DFT results

AcZn3N3 (space group P63/m)
functional: HSE06
net magnetic moment: 0.00 μB per formula unit

rhombohedral N8 O1 Zr8 (space group R3m)
functional: r2SCAN
net magnetic moment: 0.00 μB per formula unit

tetragonal K1 Mg1 P1 (space group P4/nmm)
functional: r2SCAN
net magnetic moment: 0.00 μB per formula unit

orthorhombic Al2 Rh1 Se5 (space group Pbam)
functional: r²SCAN+rVV10
net magnetic moment: 0.00 μB per formula unit

cubic Cr4 Ni1 Se8 Zn1 (space group F-43m)
functional: PBE
remark: doubtful
net magnetic moment: 10.11 μB per formula unit

monoclinic Be1 C1 N2 (space group Pc)
functional: r2SCAN
net magnetic moment: 0.00 μB per formula unit

Ca2CoAlO6 (space group C2/m)
functional: PBEsol
remark: another spin order may be lower
net magnetic moment: 2.0 μB per formula unit

trigonal Cr1 N3 Nb1 Ta1 (space group P3m1)
functional: PBEsol
remark: another spin order may be lower
net magnetic moment: 2.01 μB per formula unit

VPt (space group Pm-3m)
functional: HSE06
net magnetic moment: 2.91 μB per formula unit

monoclinic Ni1 Pt2 Ru1 Si4 (space group Pm)
functional: r2SCAN
net magnetic moment: 0.33 μB per formula unit

cubic C3 Ca2 (space group I-43d)
functional: r2SCAN
net magnetic moment: 0.00 μB per formula unit

orthorhombic Ca1 Se1 Sr1 Te1 (space group Pmmn)
functional: r²SCAN+rVV10
net magnetic moment: 0.00 μB per formula unit

tetragonal Fe1 Pd3 Pt4 (space group P4/mmm)
functional: HISS
remark: another spin order may be lower
net magnetic moment: 1.77 μB per formula unit

rhombohedral O8 Pt3 Zn2 (space group R3m)
functional: r2SCAN
net magnetic moment: 0.00 μB per formula unit

orthorhombic Ba5 Ga6 O14 (space group Cmc21)
functional: r2SCAN
net magnetic moment: 0.00 μB per formula unit

monoclinic K2 N6 U3 (space group C2/m)
functional: r2SCAN
net magnetic moment: 0.00 μB per formula unit

rhombohedral Bi2 K1 O6 Sb1 (space group R3)
functional: r2SCAN
net magnetic moment: 0.00 μB per formula unit

Sr2PaP3 (space group C2/m)
functional: r2SCAN
net magnetic moment: 0.00 μB per formula unit

orthorhombic Ag1 Li1 O2 (space group Pnma)
functional: r2SCAN
net magnetic moment: 0.00 μB per formula unit

orthorhombic Co1 Fe1 Li1 O4 (space group Imma)
functional: r²SCAN+U
net magnetic moment: 0.00 μB per formula unit

rhombohedral Cs3 Ge5 Ni1 (space group R32)
functional: r2SCAN
net magnetic moment: 0.00 μB per formula unit

orthorhombic La2Ti2O7 (space group Cmc21)
functional: r²SCAN+rVV10
net magnetic moment: 0.00 μB per formula unit

monoclinic Ge1 Na1 O5 Tc1 (space group C2/c)
functional: r2SCAN
net magnetic moment: 0.00 μB per formula unit

monoclinic Mn1 O3 Si1 (space group P21/c)
functional: HSEsol
remark: in its own antiferromagnetic order
net magnetic moment: 0.00 μB per formula unit

LaFeO3 (space group R-3c)
functional: PBE
remark: other calculations of this phase find no net moment
net magnetic moment: 2.88 μB per formula unit

monoclinic Co2 Ni3 Pt2 (space group Cm)
functional: PBEsol
remark: another spin order may be lower
net magnetic moment: 5.87 μB per formula unit

Ba9Nb10O30 (space group P-1)
functional: r2SCAN
net magnetic moment: 0.00 μB per formula unit

tetragonal Co2 Ga4 K1 (space group I4/mmm)
functional: r2SCAN
net magnetic moment: 0.00 μB per formula unit

triclinic Mg6 O78 Pd1 Te35 (space group P1)
functional: r2SCAN
net magnetic moment: 0.00 μB per formula unit

tetragonal Ca1 In6 Sc1 (space group P4/mmm)
functional: r2SCAN
net magnetic moment: 0.00 μB per formula unit

tetragonal Ir1 Ni2 Pd7 (space group P4/mmm)
functional: r2SCAN
net magnetic moment: 1.6 μB per formula unit

tetragonal Ca2 Ru2 Ta1 (space group I4/mmm)
functional: r2SCAN
net magnetic moment: 0.00 μB per formula unit